{"compound": "Sn", "space_group": "I4/mmm", "method": "DFT-r2SCAN", "cell volume V [Å³]": 299.8, "number of atoms in the cell": 8}
{"compound": "L10 CoNi", "space_group": "P4/mmm", "method": "DFT-r2SCAN", "unit-cell volume [Å³]": 21.26, "number of formula units Z": 1}
{"compound": "LiScZn17", "space_group": "R3m", "method": "r²SCAN+rVV10", "unit cell volume (hexagonal axes, Z = 3) [Å³]": 843.6}
{"compound": "GeBi2Te4", "space_group": "I-4m2", "method": "DFT-PBE", "cell volume (14 atoms) [Å³]": 481.8}
{"compound": "KIrO2", "space_group": "P63/mmc", "method": "DFT-r2SCAN", "unit cell volume (Z = 2) [Å³]": 103.0, "volume per atom [Å³]": 12.87}
{"compound": "Ni2In-type MnCoSi", "method": "DFT-r2SCAN", "unit cell volume [Å³]": 69.60, "number of formula units Z": 2}
{"compound": "ScLuO3", "space_group": "R-3c", "method": "DFT (LDA)", "conventional cell volume (hexagonal axes) [Å³]": 380.9, "number of atoms in the cell": 30}
{"compound": "Cs3RbBr4", "space_group": "Im-3m", "method": "HSEsol", "unit cell volume [Å³]": 598.6, "number of formula units Z": 2}
{"compound": "La3SbSe3", "space_group": "P213", "method": "HSEsol", "volume of the conventional unit cell [Å³]": 764.4, "number of atoms in the cell": 28}
{"compound": "orthorhombic LaGaO3", "space_group": "Pnma", "method": "DFT-PBEsol", "volume of the conventional unit cell [Å³]": 235.2, "number of formula units Z": 4}
{"compound": "WP2", "space_group": "C2/m", "method": "DFT-r2SCAN", "unit cell volume (12 atoms) [Å³]": 176.5, "volume per atom [Å³]": 14.70}
{"compound": "Ni5Ir", "space_group": "P4/mmm", "method": "MACE-MPA-0 (machine-learned potential)", "unit cell volume (Z = 1) [Å³]": 69.83}
{"compound": "CaHfCu7Hg3", "space_group": "Pm", "method": "DFT-PBE", "unit cell volume [Å³]": 207.7, "number of formula units Z": 1}
{"compound": "MnCo3Ni", "space_group": "Cm", "method": "MEAM (force field)", "unit cell volume [Å³]": 111.8, "number of formula units Z": 2, "volume per atom [Å³]": 11.18}
{"compound": "Y2Zr2O7", "space_group": "C2/m", "method": "DFT-r2SCAN", "volume of the unit cell (22 atoms) [Å³]": 359.3, "volume per atom [Å³]": 16.33}
{"compound": "HfGe5N8", "space_group": "I-4", "method": "PET-MAD-S 1.6 (machine-learned potential)", "unit cell volume (28 atoms) [Å³]": 333.8}
{"compound": "Mn5Se6", "space_group": "R-3m", "method": "DFT-r2SCAN", "unit cell volume (hexagonal axes) [Å³]": 677.5, "number of formula units Z": 3}
{"compound": "Cd2GeSe4", "space_group": "I-42m", "method": "MACE-MPA-0 (machine-learned potential)", "unit cell volume (Z = 2) [Å³]": 419.4}
{"compound": "monoclinic NiP2", "method": "DFT (LDA)", "volume of the unit cell [Å³]": 167.1, "number of formula units Z": 4}
{"compound": "Ge3C", "space_group": "P-4m2", "method": "DFT-r2SCAN", "unit cell volume (Z = 1) [Å³]": 67.69}
{"compound": "SnSiSe2F2", "space_group": "Pmn21", "method": "rev-vdW-DF2", "conventional cell volume [Å³]": 270.7, "number of formula units Z": 2, "volume per atom [Å³]": 22.56}
{"compound": "Nb5Cu3", "space_group": "P4/mmm", "method": "PET-OMAD-S (machine-learned potential)", "volume of the conventional unit cell (8 atoms) [Å³]": 122.5, "volume per atom [Å³]": 15.31}
{"compound": "SiSn", "space_group": "Pm-3m", "method": "PET-OMat-S (machine-learned potential)", "cell volume V [Å³]": 43.05, "number of formula units Z": 1, "volume per atom [Å³]": 21.53}
{"compound": "Nb2VCN2", "space_group": "I4/mmm", "method": "DFT-r2SCAN", "cell volume (12 atoms) [Å³]": 127.6}
{"compound": "MgHAsO4", "space_group": "P2/c", "method": "r²SCAN+D3", "cell volume V [Å³]": 117.7, "number of formula units Z": 2}
{"compound": "Ga3B2SbN3As3", "space_group": "P31m", "method": "DFT-PBEsol", "cell volume (Z = 1) [Å³]": 176.4, "volume per atom [Å³]": 14.70}
{"compound": "Co3Ag2PdSb6", "space_group": "R-3", "method": "DFT-HSE06", "unit-cell volume (hexagonal axes) [Å³]": 695.7, "number of formula units Z": 3}
{"compound": "BaCu2", "space_group": "P6/mmm", "method": "DFT (LDA)", "unit cell volume (3 atoms) [Å³]": 67.92, "volume per atom [Å³]": 22.64}
{"compound": "Li2Cu2(SO4)3", "space_group": "C2/c", "method": "r²SCAN+U", "unit-cell volume [Å³]": 873.2, "number of formula units Z": 4}
{"compound": "TiScBr6", "space_group": "R-3", "method": "r²SCAN+D3(BJ)", "volume of the unit cell (hexagonal axes) [Å³]": 654.3, "number of formula units Z": 3}
{"compound": "LaScPd2Bi2", "space_group": "R3m", "method": "DFT-r2SCAN", "unit cell volume (hexagonal axes) [Å³]": 452.9, "number of atoms in the cell": 18}
{"compound": "Y3ZnHgIn", "space_group": "I4/mmm", "method": "r²SCAN+SOC", "volume of the conventional unit cell [Å³]": 596.9, "number of atoms in the cell": 24, "volume per atom [Å³]": 24.87}